| Formula | Space group | Theory | Result |
|---|---|---|---|
| tetragonal Ba2 Rh1 Ru1 Si2 | #115 | r2SCAN+rVV10 | second-order elastic constant C11 115 GPa; second-order elastic constant C12 36.1 GPa; second-order elastic constant C13 12.4 GPa; second-order elastic constant C33 25.8 GPa; second-order elastic constant C44 7.2 GPa; second-order elastic constant C66 61.0 GPa |
| Nb4NiGe | P4/mcc | DFT-r2SCAN | second-order elastic constant C11 317 GPa; second-order elastic constant C12 124 GPa; second-order elastic constant C13 132 GPa; second-order elastic constant C33 334 GPa; second-order elastic constant C44 114 GPa; second-order elastic constant C66 109 GPa |
| hexagonal B1 Bi2 Ti6 | #189 | DFT-r2SCAN | second-order elastic constant C11 207 GPa; second-order elastic constant C12 78.3 GPa; second-order elastic constant C13 76.0 GPa; second-order elastic constant C33 180 GPa; second-order elastic constant C44 78.9 GPa |
| tetragonal Cs1 F7 Rb2 Si1 | #127 | DFT-r2SCAN | second-order elastic constant C11 43.9 GPa; second-order elastic constant C12 23.9 GPa; second-order elastic constant C13 19.8 GPa; second-order elastic constant C33 63.4 GPa; second-order elastic constant C44 16.9 GPa; second-order elastic constant C66 17.2 GPa |
| MnV3O8 | C2 | r2SCAN+U | second-order elastic constant C44 12.3 GPa; second-order elastic constant C55 15.0 GPa; second-order elastic constant C66 7.7 GPa; second-order elastic constant C15 -0.7 GPa; second-order elastic constant C25 -0.8 GPa; second-order elastic constant C35 0.8 GPa |
| monoclinic Ca1 S4 Sb2 | #5 | r2SCAN+rVV10 and r2SCAN | second-order elastic constant C11 55.3 GPa; second-order elastic constant C12 8.7 GPa; second-order elastic constant C13 27.8 GPa; second-order elastic constant C22 49.0 GPa; second-order elastic constant C23 16.2 GPa; second-order elastic constant C33 66.1 GPa |
| monoclinic C6 La1 Y2 | #12 | DFT-r2SCAN | second-order elastic constant C11 263 GPa; second-order elastic constant C12 41.4 GPa; second-order elastic constant C13 122 GPa; second-order elastic constant C22 165 GPa; second-order elastic constant C23 67.1 GPa; second-order elastic constant C33 143 GPa |
| ScTa5C6 | C2/m | DFT-r2SCAN | second-order elastic constant C44 253 GPa; second-order elastic constant C55 251 GPa; second-order elastic constant C66 225 GPa; second-order elastic constant C15 -38.8 GPa; second-order elastic constant C25 41.4 GPa; second-order elastic constant C35 0.4 GPa |
| tetragonal Ba2 O5 Ru1 | #107 | DFT-r2SCAN | second-order elastic constant C11 107 GPa; second-order elastic constant C12 46.1 GPa; second-order elastic constant C13 31.8 GPa; second-order elastic constant C33 73.5 GPa; second-order elastic constant C44 17.2 GPa; second-order elastic constant C66 21.3 GPa |
| Tl2Zr(AsO4)2 | P-3 | DFT-r2SCAN | second-order elastic constant C11 62.4 GPa; second-order elastic constant C12 14.1 GPa; second-order elastic constant C13 38.3 GPa; second-order elastic constant C33 81.7 GPa; second-order elastic constant C44 3.5 GPa; second-order elastic constant C14 -0.3 GPa |
| rhombohedral Ag3 F1 Se1 | #146 | DFT-r2SCAN | second-order elastic constant C15 -2.2 GPa |
| orthorhombic Al1 B1 Mg2 O5 | #55 | DFT-r2SCAN | second-order elastic constant C44 52.2 GPa; second-order elastic constant C55 68.9 GPa; second-order elastic constant C66 154 GPa |